Compound	Space group	System	Method	Donor level (+/0) above E_v [eV]	Donor level (+/0) below E_c [eV]	Acceptor level (0/−) above E_v [eV]	Acceptor level (0/−) below E_c [eV]
Rb4Th2(P2Se6)3	P-1	Sb on Se's site, site 2i at 0.11 0.27 0.83	r2SCAN+rVV10 with HSE06 band edges	1.14	1.19	1.27	1.06